Q: What does r2SCAN give for MgIr6P4 in P-6m2?
A: The worst-axis ρ0λ is 23.6 ×10⁻¹⁶ Ω m².

Task: estimate the r2SCAN result for Y7Rh3 in P63mc.
Answer: worst-axis ρ0λ 71.3 ×10⁻¹⁶ Ω m² and charge-current spin polarization Pj -13 %